Computed values

Q: What does DFT-PBEsol give for LaZnAl2Ga (I4mm)?
A: The volume of the conventional unit cell is 196.0 Å³ and the number of atoms in the cell is 10.

Q: What does MACE-MPA-0 (machine-learned potential) give for hexagonal yttrium disilicide?
A: The cell volume V is 57.96 Å³ and the number of atoms in the cell is 3.

Task: estimate the r2SCAN+rVV10 result for LiVCl4 (C2/m).
Answer: volume of the unit cell 248.6 Å³, number of formula units Z 2 and volume per atom 20.72 Å³

Task: estimate the MACE-MPA-0 (machine-learned potential) result for YFeGe2 (Cmcm).
Answer: unit cell volume 296.1 Å³ and number of formula units Z 4